Formula, Space group, Functional, Result
LaGdO2, #166, HSE06, "unit cell volume (hexagonal axes, Z = 3) 190.7 Å³; volume per atom 15.89 Å³"
CaCl2-type calcium bromide, #58, PBEsol, unit cell volume (Z = 2) 191.4 Å³
iron(III) oxide, #167, PBEsol, "unit cell volume (hexagonal axes, Z = 6) 253.9 Å³; volume per atom 8.465 Å³"
Gd2Ta2C3, R-3m, r2SCAN+rVV10, "unit cell volume (hexagonal axes, 21 atoms) 319.4 Å³"
CdHg2MgTe4, #82, HSE06, unit cell volume 558.9 Å³; number of atoms in the cell 16
Hf2TaIrO8, #35, PET-MAD-S 1.6 (machine-learned potential), unit cell volume (24 atoms) 286.7 Å³
BaScPd2Sb2, P-3m1, r²SCAN, unit cell volume 148.0 Å³; number of formula units Z 1; volume per atom 24.66 Å³
platinum(II) sulfide, #166, r2SCAN+rVV10, "unit cell volume (hexagonal axes, Z = 6) 225.0 Å³; volume per atom 18.75 Å³"